First-principles data

| Crystal | Space group | Method | Result |
|---|---|---|---|
| CaIn2Bi5 | I4/mmm | r2SCAN+rVV10 | interband ε2 (3 eV) 8.8; interband ε2 (5 eV) 4.1 |
| ScPtAl2 | Cmcm | r2SCAN | interband ε2 (0.5 eV) 35; interband ε2 (0.75 eV) 30; interband ε2 (1 eV) 24; interband ε2 (1.25 eV) 25; interband ε2 (1.5 eV) 32; interband ε2 (2 eV) 18 |